At the r²SCAN level, Cd$_{3}$Zn$_{3}$O$_{2}$Te$_{4}$ [Cm, No. 8] shows a cell volume of 615.8 Å³ and a number of formula units Z of 2.
At the r²SCAN level, Sr2CuFeO6 [Fm-3m] shows a cell volume V of 447.2 Å³ and a number of atoms in the cell of 40.
According to PBE+D3(BJ), niobium diselenide (NbSe$_{2}$) [P6$_{3}$/mmc, No. 194] has a unit cell volume of 127.6 Å³, a number of formula units Z of 2 and a volume per atom of 21.26 Å³.
At the r2SCAN-L level, BaPdP [P-6m2] shows a unit cell volume (Z = 1) of 73.57 Å³.
According to r2SCAN+D4, silica (SiO$_{2}$) [P6$_{3}$22, No. 182] has a conventional cell volume (Z = 4) of 188.0 Å³.
According to PET-OMAD-S (machine-learned potential), Cd$_{4}$Te$_{3}$Se [Cm, No. 8] has a unit cell volume of 522.7 Å³ and a number of formula units Z of 2.
According to r2SCAN+rVV10, Au$_{2}$ZrOSe$_{4}$ [P1, No. 1] has a volume of the conventional unit cell (Z = 8) of 1535 Å³ and a volume per atom of 23.99 Å³.
According to GGA-PBEsol, pilsenite (Bi$_{4}$Te$_{3}$) [R$\bar{3}$m, No. 166] has a volume of the conventional unit cell (hexagonal axes) of 708.2 Å³, a number of formula units Z of 3 and a volume per atom of 33.72 Å³.
According to r²SCAN, TaPt8 [I4/mmm] has a cell volume V of 278.3 Å³ and a number of atoms in the cell of 18.
According to r²SCAN, PbPd$_{2}$O$_{4}$ [I4$_{1}$/a, No. 88] has a cell volume V (28 atoms) of 342.2 Å³.
According to r²SCAN, Ti$_{5}$NbPd$_{4}$ [P4/mmm, No. 123] has a unit cell volume of 160.6 Å³, a number of formula units Z of 1 and a volume per atom of 16.06 Å³.
At the GGA-PBEsol level, Fe$_{3}$AlSi$_{2}$ [P4/mmm, No. 123] shows a conventional cell volume (6 atoms) of 64.18 Å³ and a volume per atom of 10.70 Å³.